According to r2SCAN, orthorhombic TiCrMn (Amm2, No. 38) has a largest atomic moment of 2.54 μB, a magnetisation of 0.00 T and a size of the spin polarisation at Fermi level of 0.00 %. According to r2SCAN+U, triclinic Y8Cu7MgO20 (P1, No. 1) (remark: the magnetic order is undecided) has a largest atomic moment of 0.67 μB, a magnetisation of 0.02 T and a lead of parallel spins over the best other order of 0.0 meV per magnetic atom. According to r2SCAN, rhombohedral Ti2Co3Sn2 (R3m, No. 160) (remark: the magnetic order is undecided) has a largest atomic moment of 1.38 μB, a magnetisation of 0.00 T and a size of the spin polarisation at Fermi level of 0.00 %. According to r2SCAN, Gd3Nb4O3 (Cm) (remark: the magnetic order is undecided) has a largest atomic moment of 7.65 μB, a magnetisation of 0.40 T, a size of the spin polarisation at Fermi level of 3 % and a lead of parallel spins over the best other order of -5 meV per magnetic atom.